DFT results

| Crystal | Symmetry | Theory | ρλ along the worst axis [×10⁻¹⁶ Ω m²] |
|---|---|---|---|
| BiMn2OsO8 | Cmmm | r2SCAN+U | 57.0 |